Simulation summary

rhombohedral Bi₂Te₃ (space group R3̄m, no. 166) / PBEsol with spin-orbit coupling / signed inversion gap at the PBEsol level (positive if normal, negative if inverted): -0.70 eV